Computed values

formula & symmetry & system & theory & remark & result \\
\hline
monoclinic ZrO2 & P21/c & Cl on O's site next to a vacancy of O & r2SCAN & - & metastable (+3/+4) charge transition level above the VBM -0.55 eV \\
corundum (Al2O3) & - & pair made of a C-on-Al substitution and an O interstitial & HSE06 & C_Al–O_i(-7) is lower with its parts further apart; the host may rearrange around C_Al–O_i(-7); some electrons of C_Al–O_i(-7) may be the host's own; C_Al–O_i(-7) may not be converged & metastable (-7/-6) charge transition level above the VBM 7.32 eV; metastable (-7/-6) charge transition level below the CBM 0.79 eV \\
baddeleyite-type HfO2 & - & pair made of a C-on-O substitution and a Sn-on-Hf substitution & PBE0 & - & metastable (-2/-1) charge transition level above the VBM 3.39 eV \\
HfZrO4 & Pc & pair made of a Ga-on-Hf substitution and a W-on-Hf substitution, ordered mixed crystal & HSE06 & some electrons of Ga_Hf–W_Hf(-4) may be the host's own; a level of Ga_Hf–W_Hf may be missing & metastable (-4/-3) charge transition level above the VBM 5.08 eV; metastable (-4/-3) charge transition level below the CBM 0.50 eV; metastable (-5/-4) charge transition level above the VBM 5.56 eV; metastable (-5/-4) charge transition level below the CBM 0.02 eV \\